Simulation summary

rev-vdW-DF2 run on NbVRe2 (Fm-3m) finished: volume of the conventional unit cell = 241.8 Å³, number of atoms in the cell = 16
PET-MAD-S 1.6 (machine-learned potential) run on LaZn₄Pd (F-43m) finished: unit cell volume = 417.4 Å³, number of atoms in the cell = 24
DFT-r2SCAN run on coesite (silica) finished: unit cell volume (Z = 16) = 550.7 Å³, volume per atom = 11.47 Å³
TM run on molybdenum diarsenide (P-6m2) finished: unit cell volume = 55.52 Å³, number of atoms in the cell = 3